When hexagonal WCo2RuP4 (P-6m2, hexagonal) is calculated with r²SCAN, the colour CIELAB (L*) is 76, the colour CIELAB (a*) is 4, the colour CIELAB (b*) is 3 and the colour CIELAB (C*) is 5.
When tetragonal SrEu2SbBr3 (P4/mmm, tetragonal) is calculated with r²SCAN+rVV10, the colour CIELAB (L*) is 52, the colour CIELAB (a*) is -2, the colour CIELAB (b*) is 4 and the colour CIELAB (C*) is 4.